DFT results

According to revTPSS, Ba10CaLa [I4/mmm, #139] (remark: doubtful: it includes the strain energy of another functional's geometry) has an excess enthalpy over a mechanical mixture of P4/mmm Ba5Ca and P4/mmm Ba5La of -2.199 meV atom⁻¹.